Calculated properties

At the SevenNet-l3i5+D3(BJ) (machine-learned potential) level, Ge<sub>6</sub>H<sub>16</sub>O<sub>4</sub>P<sub>2</sub> in P-1 shows a formation energy per atom of -0.29 eV/atom.